1. BaCa$_{4}$Zn (P4/mmm, tetragonal): DFT (r2SCAN) d ln μ/d ln V of the magnetic moment μ -0.07, incompressibility K 18.2 GPa
2. VPt$_{4}$ (I4/m, tetragonal): DFT (r2SCAN) d ln μ/d ln V of the magnetic moment μ 9.97, incompressibility K 244 GPa
3. MnFe2CuN (P4/mmm): DFT (r2SCAN) d ln μ/d ln V of the magnetic moment μ 0.47, incompressibility K 180 GPa
4. KMnH$_{2}$BP$_{2}$O$_{9}$ (P2$_{1}$/c, monoclinic): r²SCAN+U d ln μ/d ln V of the magnetic moment μ 0.01, incompressibility K 49.2 GPa
5. La$_{5}$Cu$_{2}$Al (I4/mcm, tetragonal): DFT (r2SCAN) d ln μ/d ln V of the magnetic moment μ 3.93, incompressibility K 39.4 GPa
6. cerium phosphide (CeP) (Fm$\bar{3}$m, cubic): r²SCAN+rVV10 d ln μ/d ln V of the magnetic moment μ 1.52, incompressibility K 64.7 GPa
7. Sc$_{2}$CoGa$_{2}$ (C2/m, monoclinic): DFT (r2SCAN) d ln μ/d ln V of the magnetic moment μ 6.20, incompressibility K 91.7 GPa
8. Nb$_{6}$MnIn (Pm$\bar{3}$, cubic): DFT (r2SCAN) d ln μ/d ln V of the magnetic moment μ 1.66, incompressibility K 157 GPa
9. FeRuIr4 (Pmmm): DFT (r2SCAN) d ln μ/d ln V of the magnetic moment μ 1.06, incompressibility K 321 GPa
10. Sr$_{6}$In$_{5}$ (Immm, orthorhombic): DFT (r2SCAN) d ln μ/d ln V of the magnetic moment μ 3.00, incompressibility K 24.9 GPa
11. Sc$_{5}$Co$_{4}$Pt (P4/mmm, tetragonal): DFT (r2SCAN) d ln μ/d ln V of the magnetic moment μ 1.98, incompressibility K 109 GPa
12. NdCrGe3 (P63/mmc): DFT (r2SCAN) (remark: 4f moments left out) d ln μ/d ln V of the magnetic moment μ 1.43, incompressibility K 81.0 GPa
13. NiRuRh$_{2}$ (P4/mmm, tetragonal): DFT (r2SCAN) d ln μ/d ln V of the magnetic moment μ 2.42, incompressibility K 266 GPa
14. Ta$_{3}$V$_{3}$Pt$_{2}$ (R32, rhombohedral): DFT (r2SCAN) d ln μ/d ln V of the magnetic moment μ 3.69, incompressibility K 223 GPa
15. GaTi$_{4}$Se$_{8}$ (F$\bar{4}$3m, cubic): DFT (r2SCAN) d ln μ/d ln V of the magnetic moment μ 0.82, incompressibility K 58.2 GPa
16. Hf2FeCo2IrAl2 (P-4m2): DFT (r2SCAN) d ln μ/d ln V of the magnetic moment μ 3.34, incompressibility K 170 GPa
17. BaCrRuP$_{2}$ (I$\bar{4}$m2, tetragonal): DFT (r2SCAN) d ln μ/d ln V of the magnetic moment μ 0.61, incompressibility K 80.5 GPa
18. CrMnPt$_{6}$ (P4/mmm, tetragonal): DFT (r2SCAN) d ln μ/d ln V of the magnetic moment μ 0.60, incompressibility K 231 GPa
19. YFe5B2 (Immm): DFT (r2SCAN) d ln μ/d ln V of the magnetic moment μ 0.74, incompressibility K 167 GPa
20. Y$_{3}$Co$_{4}$B$_{4}$C$_{3}$ (I4/mmm, tetragonal): DFT (r2SCAN) d ln μ/d ln V of the magnetic moment μ 2.80, incompressibility K 171 GPa
21. LaCoP (P63/mmc): DFT (r2SCAN) d ln μ/d ln V of the magnetic moment μ 2.81, incompressibility K 106 GPa
22. Ti3TaZn2 (Pmmm): DFT (r2SCAN) d ln μ/d ln V of the magnetic moment μ 2.36, incompressibility K 123 GPa
23. Zr$_{3}$FeRh$_{2}$ (P4/mmm, tetragonal): DFT (r2SCAN) d ln μ/d ln V of the magnetic moment μ 2.42, incompressibility K 155 GPa
24. La2Ir2O7 (Fd-3m): DFT (r2SCAN) d ln μ/d ln V of the magnetic moment μ 2.31, incompressibility K 200 GPa